First-principles data

With PBEsol, we obtain for Cu$_{2}$InS$_{2}$Se (No. 9) a volume of the unit cell (24 atoms) of 489.3 Å³.
Calculations on As$_{2}$Ca$_{4}$HI (No. 166) with PBEsol+D3 yield a volume of the conventional unit cell (hexagonal axes) of 591.5 Å³, a number of atoms in the cell of 24 and a volume per atom of 24.64 Å³.
With optB88-vdW, we obtain for WMoTe4 (P-6m2) a volume of the conventional unit cell of 163.6 Å³, a number of atoms in the cell of 6 and a volume per atom of 27.27 Å³.
Calculations on Sc5CSe4 (I4/mmm) with r2SCAN yield a volume of the unit cell of 382.0 Å³ and a number of formula units Z of 2.
With PET-OMAD-S (machine-learned potential), we obtain for Cd2ZnSeTe2 (Cmc21) a cell volume V of 716.1 Å³, a number of atoms in the cell of 24 and a volume per atom of 29.84 Å³.
Calculations on Ca2ScNbO6 (P4/mmm) with MACE-MPA-0+D3(BJ) (machine-learned potential) yield a volume of the conventional unit cell (Z = 1) of 130.5 Å³.
Calculations on Ge$_{2}$W (No. 180) with revTPSS yield a unit cell volume of 133.7 Å³, a number of atoms in the cell of 9 and a volume per atom of 14.86 Å³.
Calculations on LiLuTe2 (P3m1) with PBEsol yield a unit cell volume of 117.2 Å³, a number of atoms in the cell of 4 and a volume per atom of 29.30 Å³.
With LDA, we obtain for Mo2RuNi (P4/mmm) a conventional cell volume of 53.14 Å³, a number of formula units Z of 1 and a volume per atom of 13.29 Å³.
With PET-OMat-S (machine-learned potential), we obtain for AgLi$_{3}$Sc$_{4}$Se$_{8}$ (No. 82) a unit cell volume (Z = 2) of 686.4 Å³.
Calculations on calcium ferrite-type Al$_{2}$CaO$_{4}$ (No. 62) with rigid-ion Morse (force field) yield a unit cell volume of 262.8 Å³ and a number of atoms in the cell of 28.
Calculations on AuHf$_{3}$ (No. 123) with PET-OMAD-S (machine-learned potential) yield a unit cell volume of 80.89 Å³, a number of formula units Z of 1 and a volume per atom of 20.22 Å³.
Calculations on FePd$_{2}$ (No. 194) with r2SCAN yield a conventional cell volume of 84.96 Å³ and a number of atoms in the cell of 6.
With PBEsol, we obtain for ClNbS (No. 160) a cell volume V (hexagonal axes, Z = 12) of 725.0 Å³.
Calculations on As$_{2}$SeTeTi$_{2}$ (No. 44) with r2SCAN yield a unit cell volume of 230.3 Å³ and a number of atoms in the cell of 12.
Calculations on In$_{5}$N$_{6}$Sc (No. 8) with PBE yield a unit-cell volume (Z = 2) of 380.0 Å³.